Simulation summary

We ran mBEEF on Ta4NiPt3Si4 (No. 215) and found that its unit cell volume (Z = 1) is 198.4 Å³. We ran GGA-PBEsol on Fe3Mn2Pt4Ni3 (No. 10) (remark: not the ground state) and found that its conventional cell volume (12 atoms) is 151.8 Å³. We ran r²SCAN on Zr3Rh2PdAl3 (P-62m) and found that its unit cell volume (9 atoms) is 155.9 Å³ and its volume per atom is 17.33 Å³. When HfTiV2Ge2 (No. 107) is calculated with r²SCAN, the unit cell volume is 189.1 Å³, the number of atoms in the cell is 12 and the volume per atom is 15.75 Å³. When C7H7NO3Te (No. 2) is calculated with r²SCAN+rVV10, the cell volume is 399.7 Å³ and the number of atoms in the cell is 38. We ran HSE on Au2AgSn3In2 (No. 115) and found that its unit-cell volume (8 atoms) is 180.8 Å³ and its volume per atom is 22.59 Å³. When CsIBr6 (R-3m) is calculated with SevenNet-l3i5 (machine-learned potential), the volume of the unit cell (hexagonal axes) is 1049 Å³ and the number of formula units Z is 3. When ScTaGa2As2 (No. 22) is calculated with GGA-PBEsol, the unit cell volume (24 atoms) is 399.1 Å³. When CoNiGeSi (No. 25) is calculated with SevenNet-l3i5 (machine-learned potential), the conventional cell volume (12 atoms) is 147.8 Å³. When Gd3Co3Ga (Cmcm) is calculated with r²SCAN, the unit cell volume (28 atoms) is 552.4 Å³. When KPt5Ge2 (No. 140) is calculated with r²SCAN, the cell volume (32 atoms) is 693.8 Å³. We ran HSE on BaHSI (P63mc) and found that its cell volume V is 273.7 Å³ and its number of atoms in the cell is 8. We ran r²SCAN on CaFe2Si2 (I4/mmm) and found that its cell volume V is 156.1 Å³ and its number of atoms in the cell is 10. We ran SevenNet-0 (machine-learned potential) on cadmium(II) fluoride (No. 136) and found that its unit-cell volume is 96.26 Å³ and its number of formula units Z is 2. We ran GGA-PBE on cesium tetrachlorogallate (No. 114) and found that its cell volume (12 atoms) is 465.1 Å³. When ordered InP0.6Sb0.4 (No. 8) is calculated with GGA-PBEsol, the cell volume is 575.5 Å³ and the number of atoms in the cell is 20.